First-principles data

C14H8N2O4 (Pc, monoclinic); r2SCAN+rVV10; electron effective mass along [010]: 5.6 m0; electron effective mass along [001]: 12 m0
TaMnCoIr (Pmmm); r²SCAN; Re(ε) at 633 nm: 11; ε_2 at 633 nm: 21
SnAu3P7 (P2_1/m, monoclinic); derived from HSE06, and from the study of doping limits (r2SCAN, against HSE06's band edges); separation of the n-type and p-type Fermi-level pinning energies: 1.49 eV
PuPaK2Se4 (P2/m, monoclinic); r2SCAN+rVV10; DOS(E_F) (with SOC): 0.54 per eV per atom